First-principles data

| Compound | Symmetry | Functional | Result |
|---|---|---|---|
| Ni2PdCu9 | P4/mmm | r²SCAN | nearest neighbours (Cu–Cu) 2.50 Å; nearest neighbours (Ni–Cu) 2.50 Å; nearest neighbours (Pd–Cu) 2.54 Å |
| Y4O4Se3 | Amm2 | r²SCAN | nearest neighbours (Y–O) 2.20 Å; nearest neighbours (Se–Se) 2.46 Å |
| CaMnSbO6 | P-31c | r²SCAN+U | nearest neighbours (Mn–O) 1.89 Å; nearest neighbours (Sb–O) 1.98 Å; nearest neighbours (Ca–O) 2.36 Å |
| YFe4Ni8 | I4/mmm | r²SCAN | nearest neighbours (Fe–Fe) 2.34 Å; nearest neighbours (Fe–Ni) 2.39 Å; nearest neighbours (Ni–Ni) 2.42 Å; nearest neighbours (Y–Ni) 2.94 Å |
| Ca3Sn4 | Immm | r²SCAN | nearest neighbours (Sn–Sn) 2.88 Å; nearest neighbours (Ca–Sn) 3.22 Å |
| Pd3Ag2As2 | C2/m | r²SCAN | nearest neighbours (Pd–As) 2.52 Å; nearest neighbours (Pd–Ag) 2.83 Å |
| Zr2BiAs | R3m | r²SCAN | nearest neighbours (Zr–As) 2.67 Å; nearest neighbours (Zr–Bi) 3.03 Å |
| Pa2PuO7 | R-3m | r²SCAN | nearest neighbours (Pa–O) 2.09 Å; nearest neighbours (Pu–O) 2.29 Å |
| Ba3V4S13 | C2/c | r²SCAN+rVV10 | nearest neighbours (V–S) 2.07 Å; nearest neighbours (Ba–S) 3.12 Å |
| La2Ag3Ga4Al | P-4m2 | r²SCAN | nearest neighbours (Ag–Ga) 2.55 Å; nearest neighbours (Ga–Al) 2.65 Å; nearest neighbours (La–Ga) 3.33 Å |
| Sr3MgIr2O9 | P-3m1 | r²SCAN | nearest neighbours (Ir–O) 1.92 Å; nearest neighbours (Mg–O) 2.03 Å; nearest neighbours (Sr–O) 2.74 Å |
| PuTiO5 | C2/m | r²SCAN | nearest neighbours (Pu–O) 1.82 Å; nearest neighbours (Ti–O) 1.85 Å |
| GdCuAl2 | Cmmm | r²SCAN | nearest neighbours (Cu–Al) 2.39 Å; nearest neighbours (Gd–Cu) 3.17 Å |
| Hf2TiC2 | C2/m | r²SCAN | nearest neighbours (Ti–C) 2.09 Å; nearest neighbours (Hf–C) 2.21 Å |
| YMg2Cu3 | P6_3/mmc | r²SCAN | nearest neighbours (Cu–Cu) 2.56 Å; nearest neighbours (Mg–Cu) 2.62 Å; nearest neighbours (Y–Cu) 2.89 Å |
| Nb4SiC2 | Cmcm | r²SCAN | nearest neighbours (Nb–C) 2.15 Å; nearest neighbours (Nb–Si) 2.52 Å |
| CaEuNBr | R3m | r²SCAN | nearest neighbours (Ca–N) 2.50 Å; nearest neighbours (Eu–N) 2.52 Å; nearest neighbours (Ca–Br) 3.05 Å |
| BaHf4N6 | Cmcm | r²SCAN | nearest neighbours (Hf–N) 2.03 Å; nearest neighbours (Ba–N) 2.65 Å |
| Ti4Cr2C3As3 | C2/c | r²SCAN | nearest neighbours (Cr–C) 2.09 Å; nearest neighbours (Ti–C) 2.15 Å; nearest neighbours (Cr–As) 2.57 Å |
| CeRhSi | Pnma | r²SCAN | nearest neighbours (Rh–Si) 2.43 Å; nearest neighbours (Ce–Rh) 2.99 Å |
| Rb2YGaSi4O12 | C2/c | r²SCAN | nearest neighbours (Si–O) 1.60 Å; nearest neighbours (Ga–O) 1.81 Å; nearest neighbours (Y–O) 2.22 Å; nearest neighbours (Rb–O) 2.84 Å |
| K2NaPdF6 | I4/mmm | r²SCAN | nearest neighbours (Pd–F) 1.95 Å; nearest neighbours (Na–F) 2.19 Å; nearest neighbours (K–F) 2.93 Å |
| Ca4PCl5 | C2/m | r²SCAN+rVV10 | nearest neighbours (Ca–Cl) 2.72 Å; nearest neighbours (Ca–P) 2.80 Å |
| Li2TlAlSe4 | I-4 | r²SCAN+rVV10 | nearest neighbours (Al–Se) 2.39 Å; nearest neighbours (Li–Se) 2.52 Å; nearest neighbours (Tl–Se) 2.66 Å |
| CaN | C2/m | r²SCAN | nearest neighbours (N–N) 1.24 Å; nearest neighbours (Ca–N) 2.37 Å |
| ZrAgAu | Imm2 | r²SCAN | nearest neighbours (Zr–Ag) 2.89 Å; nearest neighbours (Ag–Au) 2.92 Å |
| TaNb6Sn | Pm-3 | r²SCAN | nearest neighbours (Nb–Nb) 2.57 Å; nearest neighbours (Ta–Nb) 2.94 Å; nearest neighbours (Nb–Sn) 2.97 Å |
| RbTlPdBr4 | Pmmm | r²SCAN+rVV10 | nearest neighbours (Pd–Br) 2.46 Å; nearest neighbours (Tl–Br) 3.40 Å; nearest neighbours (Rb–Br) 3.45 Å |
| MoSe4At | P-1 | r²SCAN+rVV10 | nearest neighbours (Se–Se) 2.34 Å; nearest neighbours (Mo–Se) 2.54 Å; nearest neighbours (Se–At) 2.98 Å |
| PaRhSbH | P3m1 | r²SCAN | nearest neighbours (Rh–H) 1.67 Å; nearest neighbours (Pa–H) 2.53 Å; nearest neighbours (Rh–Sb) 2.63 Å |
| AlSnSe2 | I4/mcm | r²SCAN+rVV10 | nearest neighbours (Al–Se) 2.41 Å; nearest neighbours (Sn–Se) 3.06 Å |
| LaAsSe | Pnma | r²SCAN+rVV10 | nearest neighbours (As–As) 2.58 Å; nearest neighbours (La–Se) 3.01 Å |